Calculated properties

Ca₂N [R3̄m] by PBE+D3(BJ) → unit-cell volume (hexagonal axes, Z = 3) 207.0 Å³, volume per atom 23.00 Å³
Mg₅Zn₄ [C2/m] by r2SCAN → unit-cell volume (18 atoms) 344.0 Å³
Sc₂AgTiN₄ [P6̄m2] by PBEsol → unit-cell volume (Z = 1) 101.8 Å³
CoCuSn₂ [P3̄m1] by PBEsol → unit-cell volume (4 atoms) 69.09 Å³
TaVPt8 [Cmmm] by PET-OMAD-S (machine-learned potential) → unit-cell volume (Z = 2) 299.6 Å³
Zn₃STe₂ [I4̄m2] by Stillinger-Weber (force field) → unit-cell volume (Z = 2) 305.9 Å³
FeGaO₃ [R3̄] by r2SCAN+U+rVV10 → unit-cell volume (hexagonal axes) 297.0 Å³, number of atoms in the cell 30
TaW₄Bi [P4/nmm] by r2SCAN → unit-cell volume (12 atoms) 228.7 Å³, volume per atom 19.06 Å³
CaMgTe₄ [P2₁/c] by PBEsol → unit-cell volume 389.5 Å³, number of formula units Z 2
La₃EuO₄Cl₄ [Pmm2] by r2SCAN → unit-cell volume (Z = 1) 230.3 Å³, volume per atom 19.19 Å³
Ti₃ZnN [Pm3̄m] by r2SCAN → unit-cell volume (Z = 1) 68.20 Å³
CaPd₄Zn₂Al [R3̄m] by r2SCAN → unit-cell volume (hexagonal axes, Z = 3) 395.8 Å³